{"formula": "InN", "sg": "Pbam", "xc": "DFT-r2SCAN", "magnetic moment per formula unit [μB]": 0.00}
{"formula": "TiMnSe4", "sg": "C2/m", "xc": "DFT-HSE06", "magnetic moment per formula unit [μB]": 3.06}
{"formula": "LaCu4PO", "sg": "Cmcm", "xc": "r2SCAN+rVV10", "magnetic moment per formula unit [μB]": 0.00}
{"formula": "AgBiP2Se6", "sg": "R-3", "xc": "r2SCAN+rVV10", "magnetic moment per formula unit [μB]": 0.00}
{"formula": "LiCoAlF6", "sg": "P-31c", "xc": "DFT-r2SCAN", "magnetic moment per formula unit [μB]": 0.00}
{"formula": "DyBi2O4Cl", "sg": "P4/mmm", "xc": "DFT-r2SCAN", "remark": "other calculations of this phase find no net moment", "magnetic moment per formula unit [μB]": 5.00}
{"formula": "ScGa(BO3)2", "sg": "R-3", "xc": "DFT-r2SCAN", "magnetic moment per formula unit [μB]": 0.00}
{"formula": "YCo6P4", "sg": "P-6m2", "xc": "DFT-r2SCAN", "magnetic moment per formula unit [μB]": 0.00}